Computed values

Task: estimate the r2SCAN result for monoclinic BaSi7N10 (Pc) (at 600 K).
Answer: size of cubic forces relative to harmonic forces in per cent for classical thermal motion 16, Γ_4ph as a percentage of Γ_total for heat-carrying phonons 10 and percentage of κ_lat carried by phonon coherences 23